1. Ga2O2(SeO3) (space group Pbcm): r2SCAN+rVV10 calculated energy band gap 3.9 eV
2. h-boron nitride (space group No. 194), C–Mg complex (C_N–Mg_B): DFT-r2SCAN (remark: C_N–Mg_B(-1) has rearranged away from the named sites) (−/0) acceptor level above the valence band 1.74 eV
3. copper germanium selenide (space group No. 9): r2SCAN + spin-orbit coupling (remark: The undoped crystal's own electrons and holes change the coefficient by 10 μV/K or more up to 10¹⁹ per cm³ at 300 K, up to 10²⁰ at 600 K and up to 10²⁰ at 900 K, and the second set's often at heavier doping and lower temperature too. Those values, of which some even have their sign reversed, hang on the gap, and on giving electrons and holes the same relaxation time. r2SCAN usually makes a gap too narrow. HSE06 gives these bands a gap of 0.42 eV) Seebeck coefficient S of the undoped material in its most conductive direction at 300 K 10 uV/K, Seebeck coefficient S of the undoped material in its most conductive direction at 600 K 8 uV/K, Seebeck coefficient S of the undoped material in its most conductive direction at 900 K -6 uV/K, thermoelectric power of the undoped crystal along its second-best conducting axis at 300 K -148 uV/K, thermoelectric power of the undoped crystal along its second-best conducting axis at 600 K -111 uV/K, thermoelectric power of the undoped crystal along its second-best conducting axis at 900 K -48 uV/K
4. Al3B2As5 (space group No. 160), -2.4% equibiaxial strain in (10-10): DFT-HSE06 calculated energy band gap 1.0 eV
5. Mg2NiSi (space group No. 194), (11-20) facet, 4.1 Å thick film: DFT-r2SCAN calculated energy band gap 0.0 eV
6. silver sulphide (space group No. 63): DFT-r2SCAN hydrostatic bulk modulus 24.5 GPa
7. a-GeSbS (atomic ratio Ge:Sb:S = 14:37:49): r2SCAN+rVV10 (remark: a learned potential made the glass) specific mass 4.23 g/cm³
8. Sr2MgIn8 (space group No. 123): DFT-r2SCAN principal component of the electric field gradient at the strontium site -0.87 ×10²¹ V/m², quadrupole asymmetry parameter for strontium 0.00, magnitude of CQ(Sr) 6.42 MHz, highest nuclear quadrupole resonance frequency of strontium 1.07 MHz, principal component of the electric field gradient at the magnesium site -0.35 ×10²¹ V/m², quadrupole asymmetry parameter for magnesium 0.00